Simulation summary

| formula | symmetry | case | functional | result |
|---|---|---|---|---|
| Cs2Cu4ClF11 | P21 | - | r2SCAN | mass density 4.53 g/cc; energy relative to competing phases 28 meV atom⁻¹; crystal binding energy relative to isolated atoms 3.57 eV/atom |
| Cd2IBr3 | #6 | - | HSE06+D3 | calculated smallest direct gap 3.39 eV; mass density 5.52 g/cc; energy relative to competing phases 7 meV atom⁻¹ |
| KLuSe2 | #166 | - | PBE | formation energy from the elements -1.71 eV/atom |
| YHfF7 | #4 | - | r2SCAN | mass density 4.81 g/cc; energy relative to competing phases 14 meV atom⁻¹; crystal binding energy relative to isolated atoms 6.09 eV/atom |
| Cr2VO7 | #2 | - | r2SCAN+U | Li insertion capacity 98 mAh/g; average Li intercalation voltage 3.25 V |
| CdHgTe2 | #115 | [100] axis strained uniaxially by -2% | PET-MAD-S 1.6 (machine-learned potential) | volume per atom 35.2 Å³/atom |
| GdHgCd | P63/mmc | - | PBE | mass density 10.40 g/cc; energy relative to competing phases -1 meV atom⁻¹; crystal binding energy relative to isolated atoms 1.95 eV/atom; DOS at the Fermi level 0.79 per eV per atom |
| NaYThS4 | #24 | spin-restricted | r2SCAN | volume per atom 21.7 Å³/atom |
| SrCdSnS4 | #82 | - | HSE06 | calculated smallest direct gap 3.20 eV |
| ZrTiC | #160 | - | WC | near-Fermi-level density of states (DOS, window half-width ≈ 0.2 eV) 0.564 states/eV per atom; mean Fermi velocity ⟨vF⟩ 3.138 10⁵ m/s |
| Ti3Pt4Sb4 | #38 | - | r2SCAN | formation energy from the elements -0.85 eV/atom |
| Th2O3Se | P4/nmm | gap: G0W0, wavelength: 589, thickness: 500 | r2SCAN+rVV10 | calculated Kane energy parameter of the lowest vertical band-to-band transition 0.00 eV |